Calculated properties

| Compound | Space group | Functional | Result |
|---|---|---|---|
| MnPd2Au5 | Pbam | r2SCAN meta-GGA | partial DOS of Mn 3d states at E_F per eV and Mn atom 0.14; partial DOS of Pd 4d states at E_F per eV and Pd atom 0.17; partial DOS of Au 5d states at E_F per eV and Au atom 0.087 |
| ScCu2Ga | P6_3/mmc | r2SCAN meta-GGA | partial DOS of Sc 3d states at E_F per eV and Sc atom 1.04; partial DOS of Cu 3d states at E_F per eV and Cu atom 0.14; partial DOS of Ga 4s states at E_F per eV and Ga atom 0.019; partial DOS of Ga 4p states at E_F per eV and Ga atom 0.52 |
| Ti3MnFe4 | P4/mmm | r2SCAN meta-GGA | partial DOS of Ti 3d states at E_F per eV and Ti atom 0.37; partial DOS of Mn 3d states at E_F per eV and Mn atom 0.63; partial DOS of Fe 3d states at E_F per eV and Fe atom 0.58 |
| Zr2MoGa | P4/mmm | r2SCAN meta-GGA | partial DOS of Zr 4d states at E_F per eV and Zr atom 0.51; partial DOS of Mo 4d states at E_F per eV and Mo atom 0.49; partial DOS of Ga 4s states at E_F per eV and Ga atom 0.014; partial DOS of Ga 4p states at E_F per eV and Ga atom 0.34 |
| CaLaTe2 | P6_3/mmc | r2SCAN+rVV10 | partial DOS of Ca 3d states at E_F per eV and Ca atom 0.086; partial DOS of La 5d states at E_F per eV and La atom 0.28; partial DOS of La 4f states at E_F per eV and La atom 0.029; partial DOS of Te 5s states at E_F per eV and Te atom 0.001; partial DOS of Te 5p states at E_F per eV and Te atom 0.020 |
| CaScZn10 | Pmmm | r2SCAN meta-GGA | partial DOS of Ca 3d states at E_F per eV and Ca atom 0.52; partial DOS of Sc 3d states at E_F per eV and Sc atom 1.14; partial DOS of Zn 3d states at E_F per eV and Zn atom 0.008 |
| La3Ni3Bi | P6_3/m | r2SCAN meta-GGA | partial DOS of La 5d states at E_F per eV and La atom 0.56; partial DOS of La 4f states at E_F per eV and La atom 0.053; partial DOS of Ni 3d states at E_F per eV and Ni atom 0.19; partial DOS of Bi 6s states at E_F per eV and Bi atom 0.016; partial DOS of Bi 6p states at E_F per eV and Bi atom 0.24 |
| CaZn3In | Cmme | r2SCAN meta-GGA | partial DOS of Ca 3d states at E_F per eV and Ca atom 0.49; partial DOS of Zn 3d states at E_F per eV and Zn atom 0.008; partial DOS of In 5s states at E_F per eV and In atom 0.045; partial DOS of In 5p states at E_F per eV and In atom 0.45 |
| Ag6ZnIn | P4/mmm | r2SCAN meta-GGA | partial DOS of Ag 4d states at E_F per eV and Ag atom 0.044; partial DOS of Zn 3d states at E_F per eV and Zn atom 0.004; partial DOS of In 5s states at E_F per eV and In atom 0.096; partial DOS of In 5p states at E_F per eV and In atom 0.54 |
| La6RuGa3 | P2_1/c | r2SCAN meta-GGA | partial DOS of La 5d states at E_F per eV and La atom 0.64; partial DOS of La 4f states at E_F per eV and La atom 0.10; partial DOS of Ru 4d states at E_F per eV and Ru atom 0.32; partial DOS of Ga 4s states at E_F per eV and Ga atom 0.018; partial DOS of Ga 4p states at E_F per eV and Ga atom 0.63 |
| MgZr2Al | P4/mmm | r2SCAN meta-GGA | partial DOS of Zr 4d states at E_F per eV and Zr atom 1.43; partial DOS of Al 3p states at E_F per eV and Al atom 0.26 |
| Y2Pt3CuGe4 | P-4m2 | r2SCAN meta-GGA | partial DOS of Y 4d states at E_F per eV and Y atom 0.60; partial DOS of Pt 5d states at E_F per eV and Pt atom 0.28; partial DOS of Cu 3d states at E_F per eV and Cu atom 0.15; partial DOS of Ge 4s states at E_F per eV and Ge atom 0.080; partial DOS of Ge 4p states at E_F per eV and Ge atom 0.34 |
| Sr2Pt4ZnGe3 | P-4m2 | r2SCAN meta-GGA | partial DOS of Sr 4d states at E_F per eV and Sr atom 0.47; partial DOS of Pt 5d states at E_F per eV and Pt atom 0.37; partial DOS of Zn 3d states at E_F per eV and Zn atom 0.012; partial DOS of Ge 4s states at E_F per eV and Ge atom 0.059; partial DOS of Ge 4p states at E_F per eV and Ge atom 0.60 |
| TlCuPdCl5 | C2/c | r2SCAN+U+rVV10 | partial DOS of Tl 6s states at E_F per eV and Tl atom 0.003; partial DOS of Tl 6p states at E_F per eV and Tl atom 0.012; partial DOS of Cu 3d states at E_F per eV and Cu atom 0.069; partial DOS of Pd 4d states at E_F per eV and Pd atom 0.60; partial DOS of Cl 3p states at E_F per eV and Cl atom 0.14 |
| NiAsTe | P2_1/c | r2SCAN meta-GGA | partial DOS of Ni 3d states at E_F per eV and Ni atom 0.73; partial DOS of As 4s states at E_F per eV and As atom 0.087; partial DOS of As 4p states at E_F per eV and As atom 0.38; partial DOS of Te 5s states at E_F per eV and Te atom 0.051; partial DOS of Te 5p states at E_F per eV and Te atom 0.41 |
| ZrTa5C6 | C2/m | r2SCAN meta-GGA | partial DOS of Zr 4d states at E_F per eV and Zr atom 0.31; partial DOS of Ta 5d states at E_F per eV and Ta atom 0.44; partial DOS of C 2p states at E_F per eV and C atom 0.15 |
| HfZrTiNi2Pd2As4 | Pm | r2SCAN meta-GGA | partial DOS of Hf 5d states at E_F per eV and Hf atom 0.10; partial DOS of Zr 4d states at E_F per eV and Zr atom 0.15; partial DOS of Ti 3d states at E_F per eV and Ti atom 0.23; partial DOS of Ni 3d states at E_F per eV and Ni atom 0.12; partial DOS of Pd 4d states at E_F per eV and Pd atom 0.054; partial DOS of As 4s states at E_F per eV and As atom 0.003 |
| La2Rh2Ir5 | R-3m | r2SCAN meta-GGA | partial DOS of La 5d states at E_F per eV and La atom 0.26; partial DOS of La 4f states at E_F per eV and La atom 0.055; partial DOS of Rh 4d states at E_F per eV and Rh atom 1.00; partial DOS of Ir 5d states at E_F per eV and Ir atom 0.84 |
| Sc4PtGeO | Cmcm | r2SCAN meta-GGA | partial DOS of Sc 3d states at E_F per eV and Sc atom 0.43; partial DOS of Pt 5d states at E_F per eV and Pt atom 0.089; partial DOS of Ge 4s states at E_F per eV and Ge atom 0.002; partial DOS of Ge 4p states at E_F per eV and Ge atom 0.075; partial DOS of O 2p states at E_F per eV and O atom 0.019 |
| ZrS (zirconium monosulfide) | P6_3/mmc | r2SCAN meta-GGA | partial DOS of Zr 4d states at E_F per eV and Zr atom 0.74; partial DOS of S 3p states at E_F per eV and S atom 0.048 |
| Y5Mg4Hf | P4/mmm | r2SCAN meta-GGA | partial DOS of Y 4d states at E_F per eV and Y atom 1.05; partial DOS of Hf 5d states at E_F per eV and Hf atom 1.20 |
| Sc2MnSi3 | P6_3/mmc | r2SCAN meta-GGA | partial DOS of Sc 3d states at E_F per eV and Sc atom 0.54; partial DOS of Mn 3d states at E_F per eV and Mn atom 0.76; partial DOS of Si 3p states at E_F per eV and Si atom 0.11 |
| Pt3In2Sn2 | C2/m | r2SCAN meta-GGA | partial DOS of Pt 5d states at E_F per eV and Pt atom 0.20; partial DOS of In 5s states at E_F per eV and In atom 0.086; partial DOS of In 5p states at E_F per eV and In atom 0.33; partial DOS of Sn 5s states at E_F per eV and Sn atom 0.047; partial DOS of Sn 5p states at E_F per eV and Sn atom 0.32 |
| Mg2ZrIn | P4/mmm | r2SCAN meta-GGA | partial DOS of Zr 4d states at E_F per eV and Zr atom 1.38; partial DOS of In 5s states at E_F per eV and In atom 0.004; partial DOS of In 5p states at E_F per eV and In atom 0.19 |